* Ga2Se2S in Imm2: r2SCAN+rVV10 dE_g/dP 58.4 meV/GPa, theoretical dE_g/d ln V -2.16 eV, theoretical volume deformation potential of the minimum direct band gap -1.79 eV, bulk modulus B 37.0 GPa
* Ba2Zn(PO4)2 in C2/m: DFT-r2SCAN dE_g/dP 34.8 meV/GPa, theoretical dE_g/d ln V -2.27 eV, theoretical volume deformation potential of the minimum direct band gap -2.87 eV, bulk modulus B 65.2 GPa
* Ba3SnGe2O8 in P-3m1: DFT-r2SCAN dE_g/dP -52.5 meV/GPa, theoretical dE_g/d ln V 3.91 eV, theoretical volume deformation potential of the minimum direct band gap 1.77 eV, bulk modulus B 74.5 GPa
* Cu6Hg3Sb4S12 in R3: DFT-r2SCAN dE_g/dP 49.8 meV/GPa, theoretical dE_g/d ln V -2.91 eV, theoretical volume deformation potential of the minimum direct band gap -2.91 eV, bulk modulus B 58.4 GPa
* Ca2In2O5 in Ima2: DFT-r2SCAN dE_g/dP 20.3 meV/GPa, theoretical dE_g/d ln V -2.34 eV, theoretical volume deformation potential of the minimum direct band gap -2.34 eV, bulk modulus B 115 GPa
* C15H16O4S in P-1: r2SCAN+rVV10 dE_g/dP -68.2 meV/GPa, theoretical dE_g/d ln V 0.74 eV, theoretical volume deformation potential of the minimum direct band gap 0.65 eV, bulk modulus B 10.9 GPa